DFT results

formula	space group	functional	result
VSe	Cmcm, #63	DFT (PBEsol)	cell volume (8 atoms) 134.3 Å³
CuAuHf	P4/nmm, #129	PET-OMat-S (machine-learned potential)	cell volume 102.5 Å³; number of atoms in the cell 6
NbVW2	F-43m	WC	unit cell volume (16 atoms) 248.9 Å³; volume per atom 15.56 Å³
MgGe3Te4	Pm-3m, #221	r²SCAN+rVV10	unit cell volume (Z = 1) 209.1 Å³
BiCdPt	F-43m, #216	r²SCAN+rVV10	unit cell volume (Z = 4) 277.7 Å³; volume per atom 23.14 Å³
Li2MgSiSeS3	Cm, #8	DFT (PBEsol)	unit cell volume (16 atoms) 328.1 Å³; volume per atom 20.50 Å³
AuAgTe2	P3m1, #156	SevenNet-l3i5 (machine-learned potential)	unit cell volume 121.8 Å³; number of atoms in the cell 4
AlLa2Si	P2_1/m, #11	r2SCAN meta-GGA	cell volume 221.7 Å³; number of formula units Z 2
MgPtC2N2	Amm2, #38	r2SCAN meta-GGA	unit cell volume 174.2 Å³; number of atoms in the cell 12
GaNi5P	P4/mmm, #123	OFR2	unit cell volume 78.13 Å³; number of formula units Z 1
ZrTaMn	Imma	DFT (PBE)	unit cell volume 208.3 Å³; number of atoms in the cell 12
Al4PdTb2Ge2	I4/mmm, #139	r2SCAN meta-GGA	volume of the conventional unit cell (Z = 2) 346.0 Å³
InGeSb	P6_3mc, #186	TM	unit cell volume (6 atoms) 148.4 Å³; volume per atom 24.74 Å³
Sn2SbSe	P4mm, #99	r²SCAN+rVV10	unit cell volume 112.8 Å³; number of formula units Z 1
Zn6SSe2Te3	P3m1, #156	PET-OMAD-S (machine-learned potential)	unit cell volume 295.6 Å³; number of formula units Z 1
MoWN2	Pmm2, #25	PET-OMAD-S (machine-learned potential)	cell volume 39.99 Å³; number of formula units Z 1
SiH2F2	Amm2	optB86b-vdW	unit cell volume 190.1 Å³; number of atoms in the cell 10
Pb5Sn3Cu4	P-43m, #215	r²SCAN+SOC	unit cell volume 288.2 Å³; number of atoms in the cell 12
Sn5SeTe4	I4/mmm	DFT (PBE)	unit-cell volume 648.0 Å³; number of formula units Z 2
ZrHfO4	Pc, #7	PET-MAD-S 1.6 (machine-learned potential)	unit cell volume 140.3 Å³; number of atoms in the cell 12; volume per atom 11.69 Å³
GaLaN2	P3_121, #152	r2SCAN meta-GGA	unit-cell volume (Z = 3) 182.6 Å³
SiSe	Pnma, #62	r²SCAN+rVV10	cell volume (8 atoms) 175.1 Å³; volume per atom 21.89 Å³
Ag5Y	F-43m, #216	PBEsol+U	unit cell volume (Z = 4) 450.1 Å³
Ti6Ge2Si	P-62m, #189	r2SCAN meta-GGA	conventional cell volume (9 atoms) 144.5 Å³